First-principles data

| Formula | Space group | Functional | Result |
|---|---|---|---|
| monoclinic Ta2Nb2C3 | No. 12 | r²SCAN | unit-cell volume 174.4 Å³; number of atoms in the cell 14; volume per atom 12.46 Å³ |
| chalcopyrite zinc germanium arsenide | No. 122 | PBEsol | cell volume 358.8 Å³; number of formula units Z 4; volume per atom 22.42 Å³ |
| orthorhombic Mg2Rh3In | No. 65 | LDA | volume of the unit cell (12 atoms) 178.9 Å³; volume per atom 14.91 Å³ |
| monoclinic HfZrTiNiPd3As4 | No. 6 | r²SCAN | cell volume V 188.0 Å³; number of formula units Z 1 |
| In2GaAl3Sb6 | P-4m2 | LDA | conventional cell volume 359.5 Å³; number of atoms in the cell 12 |
| orthorhombic Y2SiGe | No. 38 | r²SCAN | unit-cell volume 177.7 Å³; number of formula units Z 2; volume per atom 22.21 Å³ |
| orthorhombic V2SiP | No. 31 | r²SCAN | cell volume V (8 atoms) 107.8 Å³; volume per atom 13.48 Å³ |
| trigonal BeCd2Se3 | No. 156 | r²SCAN | volume of the conventional unit cell 297.7 Å³; number of formula units Z 2 |
| BeHg3S2Se2 | Fmm2 | r2SCAN+D3(BJ) | unit cell volume (Z = 4) 760.4 Å³; volume per atom 23.76 Å³ |
| tetragonal Mg3CdN2O | No. 123 | HSE06 | volume of the unit cell (7 atoms) 82.77 Å³ |
| monoclinic Li2SrI4 | No. 12 | r²SCAN | unit cell volume 554.3 Å³; number of formula units Z 2 |
| orthorhombic Li3VO4 (lithium orthovanadate) | No. 31 | PET-OMat-S+D3(BJ) (machine-learned potential) | unit-cell volume 167.5 Å³; number of atoms in the cell 16 |